DFT results

Q: What does r2SCAN+DMFT at 600 K with a fixed double counting, paramagnetic give for tetragonal Sn2Al4CoGd2 (I4/mmm)?
A: The DMFT gap in the paramagnetic phase is 0.0 eV, the DFT+DMFT mass enhancement factor is 1.00, the γ_DMFT per f.u. is 4.3 mJ/(mol K²), the largest single-axis instantaneous local moment from dynamical mean-field theory is 1.29 Bohr magnetons and the largest screened local moment along one axis from paramagnetic DMFT is 0.00 Bohr magnetons.

Task: estimate the r2SCAN+DMFT at 600 K with a fixed double counting, paramagnetic result for orthorhombic PtPdNi4 (Amm2) (double counting: fixed, kelvin: 600).
Answer: DMFT gap in the paramagnetic phase 0.0 eV

Task: estimate the r2SCAN+DMFT at 600 K with a fixed double counting, paramagnetic result for triclinic Mo3NiTe4 (P-1) (double counting: fixed, bands: r2scan, kelvin: 600).
Answer: DMFT gap in the paramagnetic phase 0.0 eV, DFT+DMFT mass enhancement factor 1.29, γ_DMFT per f.u. 8.1 mJ/(mol K²), largest screened local moment along one axis from paramagnetic DMFT 0.17 Bohr magnetons and largest single-axis instantaneous local moment from dynamical mean-field theory 1.71 Bohr magnetons

Task: estimate the r2SCAN+DMFT at 600 K with J = 0.44 eV and a fixed double counting, paramagnetic result for pyrite CoS2 (j: 0.44, double counting: fixed, bands: r2scan, kelvin: 600).
Answer: DMFT gap in the paramagnetic phase 0.0 eV, largest screened local moment along one axis from paramagnetic DMFT 0.55 Bohr magnetons and largest single-axis instantaneous local moment from dynamical mean-field theory 1.34 Bohr magnetons
Measurements on CoS2 (Pa-3) find a band gap of 0 eV (a metal, no gap).

Q: What does PBEsol+DMFT at 600 K with a fixed double counting, paramagnetic give for hexagonal GaNi2 (P6_3/mmc)?
A: The DMFT gap in the paramagnetic phase is 0.0 eV, the DFT+DMFT mass enhancement factor is 1.42, the γ_DMFT per f.u. is 3.6 mJ/(mol K²), the largest single-axis instantaneous local moment from dynamical mean-field theory is 1.01 Bohr magnetons and the largest screened local moment along one axis from paramagnetic DMFT is 0.10 Bohr magnetons.

Q: What does PBEsol+DMFT at 600 K with a fixed double counting, paramagnetic give for monoclinic CoLuC (P2_1/c)?
A: The DMFT gap in the paramagnetic phase is 0.0 eV, the DFT+DMFT mass enhancement factor is 1.20, the γ_DMFT per f.u. is 5.4 mJ/(mol K²), the largest single-axis instantaneous local moment from dynamical mean-field theory is 1.43 Bohr magnetons and the largest screened local moment along one axis from paramagnetic DMFT is 0.10 Bohr magnetons.

Task: estimate the PBEsol+DMFT at 600 K with a fixed double counting, paramagnetic result for rhombohedral Ru3MnSi4 (R3) (double counting: fixed, bands: pbesol, kelvin: 600).
Answer: DMFT gap in the paramagnetic phase 0.0 eV, DFT+DMFT mass enhancement factor 2.49, γ_DMFT per f.u. 39.0 mJ/(mol K²), long-time local moment from DMFT 1.73 Bohr magnetons and instantaneous local moment (DFT+DMFT) 2.47 Bohr magnetons

Task: estimate the r2SCAN+DMFT at 600 K with a fixed double counting, paramagnetic result for orthorhombic Al2Co2YLi (Imm2) (double counting: fixed, bands: r2scan, kelvin: 600).
Answer: DMFT gap in the paramagnetic phase 0.0 eV, largest screened local moment along one axis from paramagnetic DMFT 0.30 Bohr magnetons and largest single-axis instantaneous local moment from dynamical mean-field theory 1.40 Bohr magnetons

Q: What does r2SCAN+DMFT at 600 K with a fixed double counting, paramagnetic give for monoclinic Cr2V2C3 (C2/m)?
A: The DMFT gap in the paramagnetic phase is 0.0 eV, the DFT+DMFT mass enhancement factor is 1.29, the γ_DMFT per f.u. is 15.2 mJ/(mol K²), the largest single-axis instantaneous local moment from dynamical mean-field theory is 1.95 Bohr magnetons and the largest screened local moment along one axis from paramagnetic DMFT is 0.29 Bohr magnetons.

Q: What does PBEsol+DMFT at 600 K with a fixed double counting, paramagnetic give for TiSb (P63/mmc)?
A: The DMFT gap in the paramagnetic phase is 0.0 eV, the DFT+DMFT mass enhancement factor is 1.30, the γ_DMFT per f.u. is 3.8 mJ/(mol K²), the largest single-axis instantaneous local moment from dynamical mean-field theory is 1.68 Bohr magnetons and the largest screened local moment along one axis from paramagnetic DMFT is 0.20 Bohr magnetons.

Task: estimate the r2SCAN+DMFT at 600 K with a fixed double counting, paramagnetic result for monoclinic NbZr5C6 (C2/m).
Answer: DMFT gap in the paramagnetic phase 0.0 eV, DFT+DMFT mass enhancement factor 1.01, γ_DMFT per f.u. 5.6 mJ/(mol K²), largest single-axis instantaneous local moment from dynamical mean-field theory 1.63 Bohr magnetons and largest screened local moment along one axis from paramagnetic DMFT 0.06 Bohr magnetons